Computed values

- La2FeCoO6 in C2/m: DFT (PBEsol) cell volume 441.1 Å³, number of formula units Z 4
- YGaAl2O6 in Cm: DFT (PBEsol) cell volume (Z = 2) 223.9 Å³
- CuZnGaS3 in Cm: r2SCAN meta-GGA cell volume 454.8 Å³, number of formula units Z 4
- CsRb3AuBr3 in Amm2: DFT (PBEsol) cell volume (Z = 2) 667.4 Å³
- Ti2Co5NiAl4 in I4/mmm: r2SCAN meta-GGA cell volume (24 atoms) 286.2 Å³
- CdS in R3m: r2SCAN meta-GGA cell volume (hexagonal axes, 30 atoms) 764.0 Å³
- Sn2CdHgS4 in P2/m: PET-OMat-S (machine-learned potential) cell volume (8 atoms) 226.4 Å³, volume per atom 28.30 Å³
- MoW2FeS4 in P-1: DFT (PBEsol) cell volume (Z = 2) 256.3 Å³
- GeSiH in P-3m1: r²SCAN+rVV10 cell volume 104.9 Å³, number of atoms in the cell 6
- Sc3As2Se in P63/mmc: DFT (PBEsol) cell volume 239.6 Å³, number of formula units Z 2
- MnNi7 in R-3m: DFT (PBEsol) cell volume (hexagonal axes, Z = 3) 253.9 Å³
- luberoite (Pt5Se4): AM05 cell volume (Z = 2) 329.9 Å³
- Sc4Si3Ge in Cm: r2SCAN meta-GGA cell volume 293.1 Å³, number of atoms in the cell 16, volume per atom 18.32 Å³
- SnSb2Se5 in P1: r²SCAN+rVV10 cell volume (Z = 1) 265.8 Å³
- Hf2PdSi2 in Immm: r²SCAN-L cell volume 165.2 Å³, number of atoms in the cell 10
- Pu2O2(CN2) in P-3m1: r2SCAN meta-GGA cell volume 107.3 Å³, number of formula units Z 1
- Sb8SeS11 in Pm: PBE+D3(BJ) cell volume 473.2 Å³, number of formula units Z 1
- Ba2HfMoO6 in I4/mmm: r²SCAN+U cell volume (20 atoms) 282.2 Å³
- Ba2Si3O8 in P21/c: r2SCAN meta-GGA cell volume (Z = 4) 834.6 Å³
- SnGeSi in Cm: DFT (PBE) cell volume (12 atoms) 315.9 Å³
- awaruite (FeNi3): PET-OMat-S (machine-learned potential) cell volume 44.03 Å³, number of atoms in the cell 4
- Hg3STe2 in P3m1: DFT (PBEsol) cell volume (Z = 1) 189.3 Å³
- Tl4Cu3F12 in Immm: r2SCAN meta-GGA cell volume 587.9 Å³, number of atoms in the cell 38
- C6H12S2 in P-1: r²SCAN+D3(BJ) cell volume 396.2 Å³, number of formula units Z 2
- RbGaGeBr6 in P312: DFT (PBEsol) cell volume 313.4 Å³, number of atoms in the cell 9, volume per atom 34.82 Å³
- Cd2OSe in I-42d: HSE06 hybrid DFT cell volume 345.9 Å³, number of formula units Z 4
- SrAgTeF in P4/nmm: PET-MAD-S 1.6+D3(BJ) (machine-learned potential) cell volume 178.7 Å³, number of atoms in the cell 8
- HfRh4In2Si in P4/mmm: HSE06 hybrid DFT cell volume (8 atoms) 124.2 Å³, volume per atom 15.53 Å³
- PbHfO2S in P4/mmm: rev-vdW-DF2 cell volume 86.82 Å³, number of formula units Z 1, volume per atom 17.36 Å³
- Cu3VO3 in P-3: r²SCAN+U cell volume 158.3 Å³, number of atoms in the cell 14, volume per atom 11.31 Å³
- tetragonal BaPbO3 in I4/mcm: HSE06 hybrid DFT cell volume 310.4 Å³, number of formula units Z 4
- SrCdF4 in R-3m: MACE-MPA-0 (machine-learned potential) cell volume (hexagonal axes) 276.3 Å³, number of formula units Z 3